We ran r2SCAN meta-GGA on Ti4InGe7 (I-4m2) and found that its field gradient Vzz (In) is -2.41 ×10²¹ V/m², its field gradient's asymmetry (In) is 0.00, its quadrupole coupling size (In) is 45.0 MHz and its highest NQR line (In) is 7.51 MHz. We ran r2SCAN meta-GGA on Y2Pd2Al (Immm, orthorhombic) and found that its field gradient Vzz (Al) is 1.61 ×10²¹ V/m², its field gradient's asymmetry (Al) is 0.91, its quadrupole coupling size (Al) is 5.69 MHz and its highest NQR line (Al) is 1.53 MHz. We ran r2SCAN meta-GGA on Sr2NiPt4Sb3 (P-4m2) and found that its field gradient Vzz (Sr) is 0.64 ×10²¹ V/m², its field gradient's asymmetry (Sr) is 0.47, its quadrupole coupling size (Sr) is 4.72 MHz and its highest NQR line (Sr) is 0.772 MHz. We ran r2SCAN meta-GGA on AgAsO3 (R-3) and found that its field gradient Vzz (O) is -12.0 ×10²¹ V/m², its field gradient's asymmetry (O) is 0.70, its quadrupole coupling size (O) is 7.43 MHz and its highest NQR line (O) is 2.07 MHz. When Ba4GeSeBr2 (P2/m, monoclinic) is calculated with r2SCAN+rVV10, the field gradient Vzz (Ge) is 2.58 ×10²¹ V/m², the field gradient's asymmetry (Ge) is 0.04, the quadrupole coupling size (Ge) is 12.2 MHz, the highest NQR line (Ge) is 2.04 MHz, the field gradient Vzz (Se) is -3.16 ×10²¹ V/m² and the field gradient's asymmetry (Se) is 0.81. We ran r2SCAN meta-GGA on Cu4Sn2S5 (R-3m, rhombohedral) and found that its field gradient Vzz (Sn) is 0.37 ×10²¹ V/m² and its field gradient's asymmetry (Sn) is 0.00. When Ca2Pd3GaGe4 (P-4m2, tetragonal) is calculated with r2SCAN meta-GGA, the field gradient Vzz (Ca) is 1.47 ×10²¹ V/m², the field gradient's asymmetry (Ca) is 0.28, the quadrupole coupling size (Ca) is 1.45 MHz, the highest NQR line (Ca) is 0.308 MHz, the field gradient Vzz (Ga) is -3.36 ×10²¹ V/m² and the field gradient's asymmetry (Ga) is 0.00. We ran r2SCAN+rVV10 on Rb2CaYbBi2 (P-4m2) and found that its field gradient Vzz (Rb) is 0.17 ×10²¹ V/m², its field gradient's asymmetry (Rb) is 0.67, its quadrupole coupling size (Rb) is 0.548 MHz, its highest NQR line (Rb) is 0.294 MHz, its field gradient Vzz (Ca) is 1.40 ×10²¹ V/m² and its field gradient's asymmetry (Ca) is 0.00. We ran r2SCAN+U+rVV10 on Cs2KCrCl6 (Fm-3m, cubic) and found that its field gradient Vzz (Cs) is 0.00 ×10²¹ V/m², its field gradient Vzz (K) is 0.00 ×10²¹ V/m², its field gradient Vzz (Cr) is 0.00 ×10²¹ V/m², its field gradient Vzz (Cl) is 11.3 ×10²¹ V/m², its field gradient's asymmetry (Cl) is 0.00 and its quadrupole coupling size (Cl) is 22.2 MHz. We ran r2SCAN+U on vanadium(II) phosphate (P21/c, monoclinic) and found that its field gradient Vzz (P) is 2.86 ×10²¹ V/m² and its field gradient's asymmetry (P) is 0.16. When HfTi2Al5 (I4/mmm, tetragonal) is calculated with r2SCAN meta-GGA, the field gradient Vzz (Hf) is -1.62 ×10²¹ V/m², the field gradient's asymmetry (Hf) is 0.00, the quadrupole coupling size (Hf) is 132 MHz, the highest NQR line (Hf) is 28.3 MHz, the field gradient Vzz (Ti) is 2.48 ×10²¹ V/m² and the field gradient's asymmetry (Ti) is 0.00. We ran r2SCAN meta-GGA on Cd2Ge2AsP3 (C2) and found that its field gradient Vzz (As) is -18.1 ×10²¹ V/m², its field gradient's asymmetry (As) is 0.73, its quadrupole coupling size (As) is 136 MHz and its highest NQR line (As) is 73.7 MHz.